Simulation summary

r2SCAN+rVV10 gives Ba2HfS4 (space group P21/m, monoclinic) an elastic stiffness C11 of 55.3 GPa, an elastic stiffness C12 of 15.8 GPa, an elastic stiffness C13 of 32.3 GPa, an elastic stiffness C22 of 48.8 GPa, an elastic stiffness C23 of 17.2 GPa and an elastic stiffness C33 of 73.0 GPa.
r²SCAN predicts that PrFe4As12 (space group Im-3) has an elastic stiffness C11 of 276 GPa, an elastic stiffness C12 of 47.2 GPa and an elastic stiffness C44 of 84.2 GPa.
r²SCAN predicts that Mn4Zn5 (space group I4/mmm, tetragonal) has an elastic stiffness C11 of 185 GPa, an elastic stiffness C12 of 21.4 GPa, an elastic stiffness C13 of 61.2 GPa, an elastic stiffness C33 of 139 GPa, an elastic stiffness C44 of 71.0 GPa and an elastic stiffness C66 of 38.9 GPa.
r²SCAN gives AuPdZr (space group I4mm, tetragonal) an elastic stiffness C11 of 208 GPa, an elastic stiffness C12 of 157 GPa, an elastic stiffness C13 of 117 GPa, an elastic stiffness C33 of 299 GPa, an elastic stiffness C44 of 63.3 GPa and an elastic stiffness C66 of 107 GPa.
r²SCAN gives IrTe2Ti6 (space group P-62m, hexagonal) an elastic stiffness C11 of 215 GPa, an elastic stiffness C12 of 112 GPa, an elastic stiffness C13 of 90.8 GPa, an elastic stiffness C33 of 197 GPa and an elastic stiffness C44 of 70.6 GPa.
r²SCAN gives AlHfIrRu (space group F-43m, cubic) an elastic stiffness C11 of 413 GPa, an elastic stiffness C12 of 139 GPa and an elastic stiffness C44 of 127 GPa.
r2SCAN+U predicts that Co2F7K3 (space group C2, monoclinic) has an elastic stiffness C44 of 26.6 GPa, an elastic stiffness C55 of 23.5 GPa, an elastic stiffness C66 of 21.4 GPa, an elastic stiffness C15 of 4.9 GPa, an elastic stiffness C25 of 0.4 GPa and an elastic stiffness C35 of -7.1 GPa.
r2SCAN+U gives NbO24P6V3 (space group P1, triclinic) an elastic stiffness C24 of 5.5 GPa, an elastic stiffness C25 of -5.4 GPa, an elastic stiffness C26 of 2.1 GPa, an elastic stiffness C34 of -0.2 GPa, an elastic stiffness C35 of -5.5 GPa and an elastic stiffness C36 of 2.6 GPa.
r²SCAN predicts that La4Pd3Ru (space group Pmm2, orthorhombic) has an elastic stiffness C44 of 33.0 GPa, an elastic stiffness C55 of 15.8 GPa and an elastic stiffness C66 of 21.7 GPa.
r²SCAN gives alpha-O7Sr2V2 an elastic stiffness C24 of -3.6 GPa, an elastic stiffness C25 of -3.8 GPa, an elastic stiffness C26 of 0.9 GPa, an elastic stiffness C34 of -11.5 GPa, an elastic stiffness C35 of -9.0 GPa and an elastic stiffness C36 of -3.9 GPa.
r2SCAN+rVV10 predicts that Ba3F2Te2 (space group C2/m, monoclinic) has an elastic stiffness C44 of 32.8 GPa, an elastic stiffness C55 of 16.7 GPa, an elastic stiffness C66 of 8.5 GPa, an elastic stiffness C15 of 1.2 GPa, an elastic stiffness C25 of -2.2 GPa and an elastic stiffness C35 of -10.2 GPa.
r2SCAN+U+rVV10 predicts that Cl6Cs2LiV (space group P-3m1, trigonal) has an elastic stiffness C11 of 37.6 GPa, an elastic stiffness C12 of 13.6 GPa, an elastic stiffness C13 of 6.3 GPa, an elastic stiffness C33 of 50.3 GPa, an elastic stiffness C44 of 6.6 GPa and an elastic stiffness C14 of 0.8 GPa.
r²SCAN gives AuC2La2 (space group C2/c, monoclinic) (remark: elastically unstable) an elastic stiffness C11 of 99.2 GPa, an elastic stiffness C12 of 62.6 GPa, an elastic stiffness C13 of 56.1 GPa, an elastic stiffness C22 of 92.5 GPa, an elastic stiffness C23 of 35.6 GPa and an elastic stiffness C33 of 96.2 GPa.
r²SCAN gives O16Rh3Sr8Ta (space group I-4, tetragonal) an elastic stiffness C16 of -0.6 GPa.
r²SCAN predicts that Ga2Mg3Sr (space group C2/m, monoclinic) has an elastic stiffness C44 of 30.7 GPa, an elastic stiffness C55 of 29.2 GPa, an elastic stiffness C66 of 37.1 GPa, an elastic stiffness C15 of -6.3 GPa, an elastic stiffness C25 of 1.3 GPa and an elastic stiffness C35 of 1.1 GPa.
r²SCAN gives SrPt2GaGe (space group P4/nmm) (remark: elastically unstable) an elastic stiffness C11 of 158 GPa, an elastic stiffness C12 of 65.0 GPa, an elastic stiffness C13 of 95.5 GPa, an elastic stiffness C33 of 143 GPa, an elastic stiffness C44 of 35.0 GPa and an elastic stiffness C66 of -3.9 GPa.
r2SCAN+U gives Ag2FeMn2O12P3 (space group C2, monoclinic) an elastic stiffness C11 of 188 GPa, an elastic stiffness C12 of 81.1 GPa, an elastic stiffness C13 of 103 GPa, an elastic stiffness C22 of 174 GPa, an elastic stiffness C23 of 90.5 GPa and an elastic stiffness C33 of 211 GPa.
r²SCAN gives CuMg(SO4)2 (space group P21/c) an elastic stiffness C44 of 52.3 GPa, an elastic stiffness C55 of 49.7 GPa, an elastic stiffness C66 of 50.9 GPa, an elastic stiffness C15 of -25.6 GPa, an elastic stiffness C25 of -7.1 GPa and an elastic stiffness C35 of -24.2 GPa.
r²SCAN gives Au3Pd4Ti2 (space group C2/m, monoclinic) an elastic stiffness C46 of 0.5 GPa.
r²SCAN predicts that C3Mo2Zr2 (space group C2/m, monoclinic) has an elastic stiffness C44 of 130 GPa, an elastic stiffness C55 of 75.2 GPa, an elastic stiffness C66 of 173 GPa, an elastic stiffness C15 of 41.1 GPa, an elastic stiffness C25 of -14.6 GPa and an elastic stiffness C35 of 48.3 GPa.
r²SCAN predicts that PdS12Ti6 (space group C2/m, monoclinic) has an elastic stiffness C11 of 64.7 GPa, an elastic stiffness C12 of 19.7 GPa, an elastic stiffness C13 of 40.5 GPa, an elastic stiffness C22 of 153 GPa, an elastic stiffness C23 of 36.4 GPa and an elastic stiffness C33 of 111 GPa.
r²SCAN gives AuBNi3Y (space group P6/mmm, hexagonal) an elastic stiffness C11 of 266 GPa, an elastic stiffness C12 of 124 GPa, an elastic stiffness C13 of 96.3 GPa, an elastic stiffness C33 of 305 GPa and an elastic stiffness C44 of 41.0 GPa.
r²SCAN gives Co7Fe (space group Cmmm, orthorhombic) an elastic stiffness C44 of 152 GPa, an elastic stiffness C55 of 154 GPa and an elastic stiffness C66 of 36.5 GPa.
r²SCAN predicts that CaInPtSn (space group Amm2, orthorhombic) has an elastic stiffness C11 of 106 GPa, an elastic stiffness C12 of 78.5 GPa, an elastic stiffness C13 of 44.4 GPa, an elastic stiffness C22 of 136 GPa, an elastic stiffness C23 of 45.1 GPa and an elastic stiffness C33 of 121 GPa.
r²SCAN gives Ga2Nb (space group Pnma, orthorhombic) an elastic stiffness C44 of 89.3 GPa, an elastic stiffness C55 of 85.7 GPa and an elastic stiffness C66 of 108 GPa.
r²SCAN predicts that B2Co3Zr (space group P6/mmm, hexagonal) has an elastic stiffness C11 of 473 GPa, an elastic stiffness C12 of 108 GPa, an elastic stiffness C13 of 214 GPa, an elastic stiffness C33 of 349 GPa and an elastic stiffness C44 of 170 GPa.
r2SCAN+rVV10 gives La6P5Se (space group C2/m) an elastic stiffness C46 of 20.2 GPa.
r2SCAN+rVV10 predicts that Sr2Au2Bi3 (space group C2/m) has an elastic stiffness C44 of 24.0 GPa, an elastic stiffness C55 of 18.0 GPa, an elastic stiffness C66 of 31.1 GPa, an elastic stiffness C15 of 1.1 GPa, an elastic stiffness C25 of 0.0 GPa and an elastic stiffness C35 of 6.9 GPa.
r2SCAN+U predicts that O10SrV4 (space group P-1, triclinic) has an elastic stiffness C45 of 2.5 GPa, an elastic stiffness C46 of -4.8 GPa and an elastic stiffness C56 of 0.8 GPa.
r2SCAN+U and HSE06 gives Mn3O8Zn2 (space group P63mc, hexagonal) an elastic stiffness C11 of 343 GPa, an elastic stiffness C12 of 130 GPa, an elastic stiffness C13 of 106 GPa, an elastic stiffness C33 of 208 GPa and an elastic stiffness C44 of 43.0 GPa.
r²SCAN predicts that CsPd2F5 (space group Imma) has an elastic stiffness C44 of 22.8 GPa, an elastic stiffness C55 of 4.3 GPa and an elastic stiffness C66 of 13.0 GPa.
r²SCAN gives Y5TaRu6 (space group Immm) an elastic stiffness C44 of 49.1 GPa, an elastic stiffness C55 of 84.9 GPa and an elastic stiffness C66 of 47.2 GPa.